Computed values

| formula | space group | system | theory | result |
|---|---|---|---|---|
| La₃NiWO₆S₃ | P6₃/m, no. 176 | - | DFT (r2SCAN) | ΔE_hull 0.0 meV atom⁻¹; crystal binding energy relative to isolated atoms 6.25 eV per atom; electronic DOS g(E_F) 0.09 per eV per atom; unrenormalised electronic heat capacity coefficient 2.8 mJ/(mol K²); density ρ 6.67 g/cm³; formation energy per atom including spin-orbit coupling -2.655 eV per atom |
| Co₂Ni₃Al₂ intermetallic | C2/m, no. 12 | (001) surface, 11.2 Å thick layer | PBEsol+DMFT | γ 125.23 mJ/(mol K²) |
| tetragonal zircon BiVO₄ | - | - | DFT (r2SCAN) | entropy (298.15 K) 143.10 J/(mol K) |
| Ir₈As₈Te₃Se₅ | R3, no. 146 | - | r2SCAN+rVV10, harmonic, at constant volume | harmonic vibrational heat capacity at 298 K calculated with r2SCAN 554 J/(mol K) |
| CrSi2 | I4/mmm | - | PBEsol+DMFT | γ 0.759 mJ/(mol K²) |
| Mo2O5 | I-4 | - | r2SCAN+U | ΔE_hull 56 meV atom⁻¹; electronic DOS g(E_F) 0.014 per eV per atom; unrenormalised electronic heat capacity coefficient 0.21 mJ/(mol K²); density ρ 4.78 g/cm³ |
| stannite-type Cu₂ZnSiS₄ | - | - | harmonic phonons in HSE06 (as a correction to r2SCAN's) | vibrational entropy at 298 K (HSE06) 225.6 J/(mol K); heat capacity at 298 K in the harmonic approximation (HSE06) 174.4 J/(mol K); upper-to-lower edge frequency ratio of the lowest phonon band gap (HSE06, 1 if no gap) 1.24; HSE06 hybrid-functional frequency of the top Gamma-point mode excluding the LO shift 518 1/cm; frequency of the most unstable phonon mode in HSE06 (negative, or 0 if all modes are stable) 0 1/cm; lowest zone-center optical phonon frequency (HSE06, imaginary shown as negative) 84 1/cm |
| manganese palladium arsenide (Mn₂Pd₈As) | P4/mmm, no. 123 | - | DFT (r2SCAN) | ΔE_hull 3 meV atom⁻¹; crystal binding energy relative to isolated atoms 4.24 eV per atom; electronic DOS g(E_F) 0.31 per eV per atom; unrenormalised electronic heat capacity coefficient 8.1 mJ/(mol K²); density ρ 10.22 g/cm³ |